According to DFT (r2SCAN), CaCd(SeO3)2 (space group R-3) has a unit cell volume (hexagonal axes, Z = 3) of 426.9 Å³ and a volume per atom of 14.23 Å³.